{"formula": "In2Te2Se", "sg": "#9", "xc": "Boltzmann equation in r²SCAN", "off-diagonal share of the lattice thermal conductivity at 300 K from r2SCAN Boltzmann transport [%]": 3.64, "κ_ph anisotropy (most conductive over least conductive direction) at T = 300 K in r2SCAN": 1.61, "κ_lat along the lowest-conductivity axis (T = 300 K, r²SCAN) [W/mK]": 1.38, "mean relative phonon linewidth at 300 K (r2SCAN) [%]": 1.9, "κ_l,avg (300 K, phonon BTE, r2SCAN) [W/mK]": 1.77}
{"formula": "K4CdAs2", "sg": "#166", "xc": "Boltzmann equation in r²SCAN+rVV10", "off-diagonal share of the lattice thermal conductivity at 300 K from r2SCAN Boltzmann transport [%]": 9.04, "highest-to-lowest directional ratio of lattice thermal conductivity κ_l at 300 K obtained by solving the BTE with r2SCAN force constants": 1.17, "κ_lat along the lowest-conductivity axis (T = 300 K, BTE, r²SCAN) [W/mK]": 1.12, "average relative linewidth ⟨Γ/ω⟩ at 300 K from the r2SCAN phonon Boltzmann equation [%]": 3.62, "average lattice thermal conductivity at 300 K (r2SCAN+rVV10) [W/mK]": 1.24}
{"formula": "MgB4 (magnesium tetraboride)", "sg": "#62", "xc": "Boltzmann equation in r²SCAN", "off-diagonal share of the lattice thermal conductivity at 300 K from r2SCAN Boltzmann transport [%]": 4.05, "highest-to-lowest directional ratio of lattice thermal conductivity κ_l at 300 K obtained by solving the BTE with r2SCAN force constants": 1.45, "κ_lat along the lowest-conductivity axis (T = 300 K, BTE, r²SCAN) [W/mK]": 11.78, "average relative linewidth ⟨Γ/ω⟩ at 300 K from the r2SCAN phonon Boltzmann equation [%]": 1.11, "κ_l,avg (300 K, phonon BTE, r2SCAN) [W/mK]": 13.85, "isotropically averaged lattice contribution to the thermal conductivity for a crystallite size of 20 nm at 300 K (DFT, r2SCAN) [W/mK]": 6.08}
{"formula": "ZrGe2O6", "sg": "#162", "xc": "Boltzmann equation in r²SCAN+rVV10", "off-diagonal share of the lattice thermal conductivity at 300 K from r2SCAN Boltzmann transport [%]": 2.00, "highest-to-lowest directional ratio of lattice thermal conductivity κ_l at 300 K obtained by solving the BTE with r2SCAN force constants": 1.11, "κ_lat along the lowest-conductivity axis (T = 300 K, BTE, r²SCAN) [W/mK]": 17.24, "average relative linewidth ⟨Γ/ω⟩ at 300 K from the r2SCAN phonon Boltzmann equation [%]": 1.10, "κ_l,avg (300 K, phonon BTE, r2SCAN) [W/mK]": 18.52}
{"formula": "chalcopyrite silver aluminum telluride", "xc": "Boltzmann equation in r²SCAN", "off-diagonal share of the lattice thermal conductivity at 300 K from r2SCAN Boltzmann transport [%]": 4.89, "highest-to-lowest directional ratio of lattice thermal conductivity κ_l at 300 K obtained by solving the BTE with r2SCAN force constants": 1.05, "κ_lat along the lowest-conductivity axis (T = 300 K, BTE, r²SCAN) [W/mK]": 1.59, "average relative linewidth ⟨Γ/ω⟩ at 300 K from the r2SCAN phonon Boltzmann equation [%]": 2.55, "κ_l,avg (300 K, phonon BTE, r2SCAN) [W/mK]": 1.64}
{"formula": "RbSn3As3", "sg": "#62", "xc": "Boltzmann equation in r²SCAN", "off-diagonal share of the lattice thermal conductivity at 300 K from r2SCAN Boltzmann transport [%]": 5.73, "highest-to-lowest directional ratio of lattice thermal conductivity κ_l at 300 K obtained by solving the BTE with r2SCAN force constants": 12.67, "κ_lat along the lowest-conductivity axis (T = 300 K, BTE, r²SCAN) [W/mK]": 0.24, "average relative linewidth ⟨Γ/ω⟩ at 300 K from the r2SCAN phonon Boltzmann equation [%]": 1.26, "Tr(κ_L)/3 (r2SCAN, T = 300 K) [W/mK]": 1.3}